{"formula": "AgMg2InSe4", "sg": "No. 8", "case": "(110) face, Se-terminated, with Mg beneath, from the bulk band edges", "xc": "r2SCAN+rVV10", "surface ionization potential [eV]": 5.04}
{"formula": "Nd2NiPdO5", "sg": "No. 10", "xc": "DFT (r2SCAN)", "bulk modulus B0 [GPa]": 158}
{"formula": "Ca2WO5", "sg": "Pna21", "xc": "r2SCAN+U", "ΔHf [eV atom⁻¹]": -2.92}
{"formula": "Zn35.1Mg7.1Ge5.2O52.6 glass", "xc": "r2SCAN+rVV10", "remark": "a learned potential made the glass", "harmonic specific heat at 100 K [J/(g K)]": 0.240, "harmonic specific heat at 150 K [J/(g K)]": 0.346, "harmonic specific heat at 200 K [J/(g K)]": 0.427, "harmonic specific heat at 250 K [J/(g K)]": 0.486, "harmonic specific heat at room temperature [J/(g K)]": 0.529, "harmonic specific heat at 400 K [J/(g K)]": 0.582}
{"formula": "Ca2IrCuGa", "sg": "No. 44", "case": "193Ir nuclear gamma resonance (NGR) spectrum", "xc": "DFT (r2SCAN)", "Ir Mössbauer shift δ (w.r.t. Ir metal) [mm/s]": 1.00}
{"formula": "Rb2NaCoH6", "sg": "No. 164", "xc": "BEEF-vdW", "remark": "without LO-TO splitting", "maximum zone-center phonon frequency (no LO-TO splitting) [1/cm]": 1598}
{"formula": "MnO3", "sg": "No. 40", "case": "double counting: fixed, bands: pbesol, kelvin: 600", "xc": "PBEsol+DMFT at 600 K with a fixed double counting", "magnetic-ion share of the DMFT DOS at the gap edge where that share is smaller (0 if gapless or if a wide band sets the gap) [%]": 0.00, "DMFT average long-lived local moment per Mn atom [μB]": 0.47}
{"formula": "YNi4", "sg": "No. 12", "xc": "DFT (r2SCAN)", "Fermi-level density of states [per eV per atom]": 0.79}
{"formula": "Co4Fe3Pd", "sg": "No. 187", "xc": "PBEsol+SOC", "density of states within about 0.2 eV of the Fermi energy [states/eV per atom]": 1.196, "largest local magnetic moment (spin contribution) [μB]": 2.476, "maximum on-site orbital magnetic moment (absolute value) [μB]": 0.081}
{"formula": "Li24AuNb7O32", "sg": "R3m", "xc": "hybrid DFT (HSE06)", "calculated band gap [eV]": 3.79}
{"formula": "CsCu2I2Cl", "sg": "No. 11", "xc": "r2SCAN+rVV10", "magnitude of the Cu quadrupole coupling constant [MHz]": 12.2, "highest nuclear quadrupole resonance frequency of copper [MHz]": 6.70, "chlorine electric field gradient (Vzz) [×10²¹ V/m²]": -7.01, "Cl-site field-gradient asymmetry parameter": 0.26, "magnitude of the Cl quadrupole coupling constant [MHz]": 13.8, "highest nuclear quadrupole resonance frequency of chlorine [MHz]": 7.00}
{"formula": "TaNbC", "sg": "No. 8", "xc": "HISS", "volume [Å3/atom]": 13.7}